ZnTe containing 10^17 P atoms/cm³, grown at 700 °C and anion richness 0.5 (0 = anion-poor, 1 = anion-rich) by VASP (PBEsol) (remark: in holes, at the solubility limit) -> log₁₀(doping limit/cm⁻³) 19.68
crystal of germanium grown at 900 °C with gallium impurities at a density of 10^19.85 cm⁻³ by our DFT code (r2SCAN) (remark: in holes, at the solubility limit) -> log₁₀(doping limit/cm⁻³) 20.94